Simulation summary

PBEsol+SOC gives CoNi4Pd3 [P4/mmm] (remark: another spin order may be lower) a net moment per formula unit of 5.36 μB.

r2SCAN+rVV10 gives CdS4SiSr [Ama2] a total spin moment of 0.00 μB per formula unit.